Calculated properties

- MgTiN2 [R-3m]: r²SCAN energy above hull 0.0 meV/atom, cohesive energy 5.56 eV/atom, density 4.26 g/cm³
- Y3PdCu2 [Cmmm]: r²SCAN interband ε2 (0.5 eV) 61, interband ε2 (0.75 eV) 36, interband ε2 (1 eV) 23, interband ε2 (1.25 eV) 12, interband ε2 (1.5 eV) 8.3, interband ε2 (2 eV) 7.1
- RhSbSe4 [C2/m], free-standing 2D crystal, 3-layer: r²SCAN calculated smallest direct gap 1.154 eV
- RbCr3O8 [C2/m]: r2SCAN+U magnetic moment 0.00 μB per atom
- SrMg2PAs [Cm]: vdW-DF volume 25.4 Å³ per atom
- Be2ICl3 [Cm]: r2SCAN+rVV10 energy above hull 30 meV/atom, cohesive energy 3.61 eV/atom, density 2.68 g/cm³, formation energy with spin-orbit coupling -1.408 eV/atom
- Hf2Pd3CuAl2 [P3m1]: r²SCAN plasma frequency 3.77 eV, rms Fermi velocity 5.08 ×10⁵ m/s, resistivity times mean free path 19.4 ×10⁻¹⁶ Ω m², lowest plasma frequency 1.85 eV, highest plasma frequency 4.42 eV, resistivity times mean free path along best axis 14.6 ×10⁻¹⁶ Ω m²
- Ni2PdAs [Cmcm]: r²SCAN formation energy -0.24 eV per atom